Calculated properties

According to PBEsol, AcAgOSe (No. 129) has a volume of the conventional unit cell of 163.1 Å³, a number of atoms in the cell of 8 and a volume per atom of 20.39 Å³.
According to HSE06, PbFCl-type CaHCl (P4/nmm) has a volume of the conventional unit cell (6 atoms) of 101.3 Å³.
According to PBE, BiMn2O6Sb (No. 146) has a volume of the conventional unit cell (hexagonal axes, 30 atoms) of 382.6 Å³ and a volume per atom of 12.75 Å³.
At the r2SCAN level, GaGe2Li4Ni3 (No. 160) shows a cell volume (hexagonal axes, 30 atoms) of 376.2 Å³ and a volume per atom of 12.54 Å³.
At the r2SCAN level, HgMg2Te5Zn2 (No. 160) shows a cell volume (hexagonal axes) of 959.9 Å³ and a number of atoms in the cell of 30.
According to HSE06, CGa2O (No. 115) has a unit cell volume of 48.47 Å³, a number of formula units Z of 1 and a volume per atom of 12.12 Å³.
According to PBEsol, Co5RuTa2 (No. 65) has a cell volume of 193.1 Å³, a number of formula units Z of 2 and a volume per atom of 12.07 Å³.
According to r2SCAN, B2CaLaPd2Pt6 (No. 191) has a unit cell volume of 198.8 Å³ and a number of formula units Z of 1.